DFT results

When ordered Zr₀.₅Ti₀.₅Te₂ [#10] (-2% axial strain in the [001] direction) is calculated with r²SCAN+D3(BJ), the distance from zirconium to the furthest atom in its first coordination sphere is 2.878 angstrom and the ⟨ε⊥⟩ is 0.440 %.